Task: estimate the hybrid DFT (HSE06) result for KCd₂InTe₂Se₂ [Fmm2, #42].
Answer: cell volume V 1107 Å³ and number of atoms in the cell 32

Q: What does DFT-PBEsol give for BAlAsSb [R3m]?
A: The cell volume V (hexagonal axes) is 246.2 Å³ and the number of formula units Z is 3.

Task: estimate the r²SCAN+rVV10 result for ZrSn2S5Se [P3m1].
Answer: cell volume V (Z = 1) 211.5 Å³

Q: What does hybrid DFT (HSE06) give for CsKLu₂P₂O [I4mm, #107]?
A: The cell volume V (14 atoms) is 371.9 Å³.

Q: What does DFT-PBE give for Hf₃Ti₂N₅ [C2/m, #12]?
A: The cell volume V (20 atoms) is 220.0 Å³.

Task: estimate the r²SCAN+D4 result for AsTe2 [P21/c].
Answer: cell volume V (24 atoms) 761.3 Å³ and volume per atom 31.72 Å³

Task: estimate the MACE-MPA-0 (machine-learned potential) result for In₂GaPSb₂ [I-4m2, #119].
Answer: cell volume V 367.5 Å³ and number of atoms in the cell 12

Task: estimate the DFT-PBEsol result for CaPt₂Au₄ [I4/mmm, #139].
Answer: cell volume V (14 atoms) 253.5 Å³

Q: What does MACE-MPA-0 (machine-learned potential) give for BSiGeP [Cc, #9]?
A: The cell volume V is 253.6 Å³ and the number of formula units Z is 4.

Q: What does PBE0 give for half-Heusler HoNiSb?
A: The cell volume V (12 atoms) is 247.9 Å³.

Q: What does rVV10 give for VWS₂Te₂ [P3m1, #156]?
A: The cell volume V (6 atoms) is 133.5 Å³.

Task: estimate the hybrid DFT (HSE06) result for BaHoCuTe₃ [Cmcm, #63].
Answer: cell volume V 749.3 Å³ and number of formula units Z 4

Q: What does hybrid DFT (HSE06) give for TaMo₃Au₂ [Amm2, #38]?
A: The cell volume V is 195.6 Å³ and the number of atoms in the cell is 12.

Task: estimate the DFT (r2SCAN) result for VNiC [P42/mmc].
Answer: cell volume V (6 atoms) 61.56 Å³

Q: What does MACE-MPA-0 (machine-learned potential) give for CaZnAsI [Pmm2, #25]?
A: The cell volume V is 139.4 Å³ and the number of atoms in the cell is 4.

Q: What does vdW-DF-cx give for Ba2SnSbO6 [Fm-3m]?
A: The cell volume V is 603.3 Å³ and the number of atoms in the cell is 40.

Task: estimate the BEEF-vdW result for ScZrCu2Ga2 [P-6m2].
Answer: cell volume V 101.8 Å³ and number of formula units Z 1

Q: What does MACE-MPA-0 (machine-learned potential) give for TiFe₃N [Pm-3m, #221]?
A: The cell volume V (5 atoms) is 53.74 Å³.

Task: estimate the optB88-vdW result for Y₆Al₂N [Fm-3m, #225].
Answer: cell volume V (Z = 4) 873.9 Å³

Task: estimate the revTPSS result for Y₂ScNi [Pnma, #62].
Answer: cell volume V 379.8 Å³ and number of atoms in the cell 16

Q: What does MACE-MPA-0 (machine-learned potential) give for cubic double perovskite strontium chromium rhenium oxide?
A: The cell volume V (Z = 4) is 497.6 Å³.

Task: estimate the non-SCC DFTB (tight binding) result for α-quartz silica.
Answer: cell volume V (9 atoms) 110.7 Å³

Task: estimate the DFT (r2SCAN) result for wurtzite zinc telluride.
Answer: cell volume V (4 atoms) 114.3 Å³ and volume per atom 28.58 Å³

Q: What does DFT (r2SCAN) give for CaTi₂O₄ [Cmcm, #63]?
A: The cell volume V (28 atoms) is 298.8 Å³.